{"formula": "Zn7AlCd4S12", "sg": "P3m1", "case": "intermediate pair", "xc": "DFT-LDA", "remark": "doubtful: it includes the strain energy of another functional's geometry", "defect–defect interaction energy (negative if attractive) [eV]": 0.119}